Simulation summary

barium titanium sulfide (BaTiS3) (Pm-3m, No. 221) / RPA@r2SCAN / E_form -1.91 eV atom⁻¹
Ca2ZnPN (P21/m) / r2SCAN + SOC / intrinsic conductivity per unit relaxation time (σ/τ) at T = 600 K 0.00014 ×10¹⁸ per Ω m s / intrinsic conductivity per unit relaxation time (σ/τ) at T = 900 K 0.011 ×10¹⁸ per Ω m s
ScMn5Ga7 (Imm2, No. 44) / r2SCAN / ħω_p 1.66 eV / r.m.s. Fermi speed 1.79 ×10⁵ m/s / interconnect figure of merit ρλ 35.1 ×10⁻¹⁶ Ω m² / lowest free-carrier plasma energy 1.40 eV / plasma frequency along the direction where it is highest 1.79 eV / best-axis ρλ 31.0 ×10⁻¹⁶ Ω m²
forsterite (magnesium orthosilicate), vacancy on the O sublattice, site 8d at 0.16 0.53 0.28, in the growth that favours it most / r2SCAN with HSE06 band edges (remark: further charges may be stable) / E_f(q = +2, E_F = E_VBM) -4.91 eV / E_f(q = +1, E_F = E_VBM) -1.68 eV / E_f(q = 0, E_F = E_VBM) 1.60 eV
LiSiH6I (P1, No. 1) / HSE06 / computed electronic band gap 5.85 eV
HfTiCoCu (F-43m, No. 216) / r2SCAN / net magnetization 0.018 T / spin polarization P at the Fermi energy 24 %
HfSnTe4(010) surface (Cmc21, No. 36), against: InP / r2SCAN+rVV10 / surface ionization potential (semilocal DFT) 4.49 eV / surface electron affinity χ from a semilocal functional 4.14 eV
indium phosphide (InP), complex of a P antisite on the In site and a S dopant on a P site / HSE06 / binding energy of the complex for (P_In-S_P)^{•} formed from P_In^{×} + S_P^{•} (positive if bound) 1.02 eV
Mn3Si4 (I4/mmm) / r2SCAN / average interband ε₂ between 800 and 2500 nm 12
caesium sesquioxide (Cs4(O2)3) (P1, No. 1) / r2SCAN / V/N 23.3 A^3/atom
a-ZrO2 with a NiSb overlayer / r2SCAN (remark: a learned potential made the glass; this method failed a lab check: effective work function on HfO₂) / effective work function 4.71 eV
Mg2IrGe2 (C2/m, No. 12) / r2SCAN / computed band gap including spin-orbit coupling 0.00 eV
AgCu2AuSn2 (I4mm, No. 107) / PBEsol / min. optical phonon freq. at Γ (imag. as negative) 47.95 1/cm
chalcopyrite lithium thioindate / PBEsol / directionally averaged hole effective mass (harmonic mean) 0.616 m_0 / G_VRH 16.13 GPa / VRH Young's modulus 42.60 GPa / C11 49.09 GPa / C12 30.79 GPa
tungsten phosphide (WP) (P-6m2, No. 187) / r2SCAN, from the Fermi surface / ⟨ħω_p⟩ 6.00 eV
GaTeCl (Pnnm, No. 58), Te antisite on the Ga site / r2SCAN+rVV10 with HSE06 band edges / zero-phonon transition energy for hole capture by the q = -1 defect 1.74 eV / reorganisation energy λ for hole capture by a centre of charge -1 0.42 eV / avg. phonon energy (h⁺ capture at q = -1) 18 meV / E_em (radiative h⁺ capture, initial charge -1) 1.32 eV / emission FWHM at room temperature for hole capture in charge state -1 0.35 eV